monoclinic Rb<sub>3</sub>HgNp<sub>3</sub>S<sub>8</sub> (#12) by r2SCAN+rVV10 => electronic density of states N(E<sub>F</sub>) with SO coupling 0.35 per eV per atom
Co4AmO8 (C2/m) by r2SCAN+U => electronic density of states N(E<sub>F</sub>) with SO coupling 0.26 per eV per atom
YHf2Ir2 (I4/mmm) by DFT-r2SCAN => electronic density of states N(E<sub>F</sub>) with SO coupling 0.77 per eV per atom, cohesive energy including spin-orbit coupling 6.68 eV atom⁻¹
hexagonal TaWGe (#189) by DFT-r2SCAN => electronic density of states N(E<sub>F</sub>) with SO coupling 0.30 per eV per atom
tetragonal Cs<sub>5</sub>Hg<sub>19</sub> (#87) by DFT-r2SCAN => electronic density of states N(E<sub>F</sub>) with SO coupling 0.38 per eV per atom
orthorhombic WMoNi<sub>4</sub> (#47) by DFT-r2SCAN => electronic density of states N(E<sub>F</sub>) with SO coupling 0.63 per eV per atom
orthorhombic CsUTiTe<sub>5</sub> (#51) by r2SCAN+rVV10 => electronic density of states N(E<sub>F</sub>) with SO coupling 0.30 per eV per atom
monoclinic Hf<sub>2</sub>MnGa<sub>2</sub> (#12) by DFT-r2SCAN => electronic density of states N(E<sub>F</sub>) with SO coupling 0.58 per eV per atom
tetragonal CaTaRh<sub>2</sub> (#123) by DFT-r2SCAN => electronic density of states N(E<sub>F</sub>) with SO coupling 0.69 per eV per atom, cohesive energy including spin-orbit coupling 5.55 eV atom⁻¹
monoclinic La<sub>4</sub>Mg<sub>3</sub>Ir<sub>2</sub> (#10) by DFT-r2SCAN => electronic density of states N(E<sub>F</sub>) with SO coupling 0.65 per eV per atom, cohesive energy including spin-orbit coupling 4.16 eV atom⁻¹
BaAuGa2 (R-3m) by DFT-r2SCAN => electronic density of states N(E<sub>F</sub>) with SO coupling 0.68 per eV per atom
monoclinic NaCePu<sub>2</sub>S<sub>4</sub> (#10) by DFT-r2SCAN => electronic density of states N(E<sub>F</sub>) with SO coupling 0.47 per eV per atom